Simulation summary

Crystal, Method, Work of separation [J m⁻²], Minimum interfacial distance [Å], Interface dipole [eV]
strontium orthovanadate (0001)/tantalum pentoxide (100) junction, r²SCAN+rVV10, 1.04, 1.97, -3.05